Q: What does r2SCAN+U give for Sr3Ti2TaO9 in P-3m1?
A: The states at the Fermi level is 0.16 per eV per atom.